## rhombohedral TaNbC<sub>2</sub> [#166]
r2SCAN results
cell volume (hexagonal axes): 134.2 Å³
number of formula units Z: 3

## monoclinic Nb<sub>2</sub>Se [#12]
r2SCAN results
volume of the conventional unit cell: 450.5 Å³
number of formula units Z: 8

## Rh2Cd3AuZn6 [I4mm]
PBEsol results
unit-cell volume (Z = 2): 372.1 Å³

## rhombohedral CsScS<sub>2</sub> [#166]
r2SCAN+rVV10 results
cell volume (hexagonal axes): 306.0 Å³
number of formula units Z: 3

## tetragonal TaPd [#129]
r2SCAN results
volume of the unit cell: 65.55 Å³
number of formula units Z: 2

## triclinic Na<sub>2</sub>Be<sub>4</sub>(B<sub>2</sub>O<sub>5</sub>)(BO<sub>3</sub>)<sub>2</sub> [#1]
PBE results
volume of the unit cell (Z = 8): 1665 Å³

## monoclinic CdMnS<sub>2</sub> [#8]
MACE-MPA-0 (machine-learned potential) results
unit cell volume (Z = 2): 194.3 Å³
volume per atom: 24.29 Å³

## orthorhombic Ba<sub>2</sub>YInSe<sub>5</sub> [#36]
r2SCANh results
cell volume: 1093 Å³
number of formula units Z: 4

## tetragonal Ca<sub>2</sub>IrInC [#123]
r2SCAN results
unit cell volume (Z = 1): 102.1 Å³

## orthorhombic V<sub>4</sub>Pd [#69]
MEAM (force field) results
unit-cell volume: 282.4 Å³
number of formula units Z: 4

## orthorhombic CaAgAs [#62]
r2SCAN+rVV10 results
conventional cell volume (Z = 4): 253.6 Å³
volume per atom: 21.13 Å³

## rhombohedral CaAuZn<sub>2</sub> [#160]
MS0 results
conventional cell volume (hexagonal axes): 254.5 Å³
number of formula units Z: 3

## hexagonal GeH (germanium monohydride) [#194]
vdW-DF3-opt2 results
unit cell volume: 169.8 Å³
number of atoms in the cell: 8

## BaSrDy4O8 [Pmc21]
r2SCAN results
volume of the unit cell (28 atoms): 422.2 Å³

## RaO2 [C2/m]
r2SCAN results
cell volume V: 108.5 Å³
number of formula units Z: 2
volume per atom: 18.09 Å³

## monoclinic LuAlCl<sub>6</sub> [#5]
r2SCAN+rVV10 results
cell volume (16 atoms): 401.4 Å³